{"formula": "Ga4Te3SSe2", "sg": "Cm, No. 8", "xc": "PET-OMat-S (machine-learned potential)", "conventional cell volume [Å³]": 665.3, "number of formula units Z": 2, "volume per atom [Å³]": 33.26}
{"formula": "MnPtNi2", "sg": "C2/m", "xc": "SevenNet-0 (machine-learned potential)", "conventional cell volume (Z = 2) [Å³]": 100.0}